Calculated properties

- La2Pd6Ga in No. 166: r2SCAN average volume per atom 19 Å³ per atom
- Ru3Ni in Pmm2: MACE-MPA-0 (machine-learned potential) average volume per atom 13 Å³ per atom